{"formula": "InAl₃BP₅", "sg": "R3m", "xc": "r2SCAN meta-GGA", "ΔE_f [eV per atom]": -0.40}
{"formula": "K₂CaCdBi₂", "sg": "P4̄m2", "xc": "PET-OMat-S (machine-learned potential)", "ΔE_f [eV per atom]": -0.54}
{"formula": "KAlBr₆", "sg": "P1", "xc": "r2SCAN+rVV10", "ΔE_f [eV per atom]": -1.15}
{"formula": "CrAgAl₂", "sg": "P4/mmm", "xc": "r2SCAN meta-GGA", "ΔE_f [eV per atom]": 0.12}
{"formula": "TiFe₆Al₅", "sg": "C2/m", "xc": "r2SCAN meta-GGA", "ΔE_f [eV per atom]": -0.22}
{"formula": "La₂BiTe", "sg": "I4₁/amd", "xc": "r2SCAN+rVV10", "ΔE_f [eV per atom]": -1.60}
{"formula": "HfZrMoRh", "sg": "P4mm", "xc": "SevenNet-0 (machine-learned potential)", "ΔE_f [eV per atom]": -0.62}
{"formula": "Hf₂NbSnS₈", "sg": "P2/m", "case": "2D slab, 1 layer thick", "xc": "HSE06+D3(BJ)", "remark": "doubtful: it includes the strain energy of another functional's geometry", "ΔE_f [eV per atom]": -1.20}
{"formula": "K₂Ag₂GeS₄", "sg": "Fddd", "xc": "r2SCAN meta-GGA", "ΔE_f [eV per atom]": -0.80}
{"formula": "MgCo₂Cl₆", "sg": "C2/m", "xc": "r2SCAN+U+rVV10", "ΔE_f [eV per atom]": -1.35}
{"formula": "BaIn", "sg": "Cmcm", "xc": "DFT (PBEsol)", "ΔE_f [eV per atom]": -0.42}
{"formula": "HfZrCoNi", "sg": "Amm2", "xc": "SevenNet-0 (machine-learned potential)", "ΔE_f [eV per atom]": -0.44}
{"formula": "CsCl-type TlI", "sg": "Pm3̄m", "xc": "optB86b-vdW", "ΔE_f [eV per atom]": -0.63, "lab value": "TlI (Cmcm): formation enthalpy = -29.6 kcal/mol, or -0.642 eV/atom (single crystal, 298 K)"}
{"formula": "ordered Pb₂ZnS₁.₅Se₁.₅", "sg": "C2/m", "xc": "vdW-DF-cx", "remark": "doubtful: it includes the strain energy of another functional's geometry", "ΔE_f [eV per atom]": -0.59}
{"formula": "ZrFe₄Zn", "sg": "F4̄3m", "xc": "r2SCAN meta-GGA", "ΔE_f [eV per atom]": -0.06}
{"formula": "Co₄Sc₃GaCr₄O₁₆", "sg": "P2", "xc": "r2SCAN meta-GGA", "ΔE_f [eV per atom]": -2.42}
{"formula": "Nb₂Se", "sg": "P4/nmm", "xc": "r2SCAN+rVV10", "ΔE_f [eV per atom]": -0.63}
{"formula": "MgAs₂O₆", "sg": "P4₂/mnm", "xc": "r2SCAN meta-GGA", "ΔE_f [eV per atom]": -1.66}
{"formula": "Nb3Ge", "sg": "I-4", "xc": "r2SCAN meta-GGA", "ΔE_f [eV per atom]": -0.35}
{"formula": "Ca₂ZnSe₂S", "sg": "Cmc2₁", "xc": "HSE06 hybrid DFT", "ΔE_f [eV per atom]": -1.69}
{"formula": "PbCdSn2TeSe3", "sg": "C2", "xc": "mBEEF", "remark": "doubtful: it includes the strain energy of another functional's geometry", "ΔE_f [eV per atom]": -0.37}
{"formula": "Rb₃LaIrO₆", "sg": "R3̄c", "xc": "DFT (PBEsol)", "ΔE_f [eV per atom]": -1.72}
{"formula": "CuGaGe2P4", "sg": "I-42m", "xc": "HSE06 hybrid DFT", "ΔE_f [eV per atom]": -0.23}
{"formula": "Sc₆As₂PSe₃", "sg": "C2/m", "xc": "SG4", "ΔE_f [eV per atom]": -1.60}